When Eu incorporated on the Hf site in amorphous O66.67Hf33.33 is calculated with HSE (remark: this method missed its lab check; a learned potential made the glass; only 2 of 5 sites gave a value), the SD of vertical charge transition level from E_VBM across defect sites (q: -1 → 0) is 0.02 eV.

When electrons trapped by the film itself in amorphous O62.5Al25Hf12.5 is calculated with HSE (remark: this method missed its lab check; a learned potential made the glass), the SD of vertical charge transition level from E_VBM across defect sites (q: -1 → 0) is 0.39 eV and the SD of vertical charge transition level from E_VBM across defect sites (q: -2 → -1) is 0.68 eV.